First-principles data

Crystal  Space group  Method  Result
Cs4BaSr3As4O12  P3, No. 143  Boltzmann equation in the hybrid HSE06  share of the lattice thermal conductivity that is tunnelling between modes at 300 K by the Boltzmann equation in HSE06 30.78 %; ratio of the best direction's lattice thermal conductivity to the worst's at 300 K by the Boltzmann equation in HSE06 2.91; lattice thermal conductivity in its worst direction at 300 K by the Boltzmann equation in HSE06 0.34 W/(m K); mean width of the phonons, as a share of their frequency, at 300 K by the Boltzmann equation in HSE06 5.76 %; mean lattice thermal conductivity in HSE06 at 300 K 0.77 W/(m K)
TaV2O6  P1  Boltzmann equation in the hybrid HSE06  share of the lattice thermal conductivity that is tunnelling between modes at 300 K by the Boltzmann equation in HSE06 2.74 %; mean width of the phonons, as a share of their frequency, at 300 K by the Boltzmann equation in HSE06 1.56 %
Mg2GaCr3S8  R-3m, No. 166  Boltzmann equation in the hybrid HSE06  share of the lattice thermal conductivity that is tunnelling between modes at 300 K by the Boltzmann equation in HSE06 2.65 %; mean width of the phonons, as a share of their frequency, at 300 K by the Boltzmann equation in HSE06 0.87 %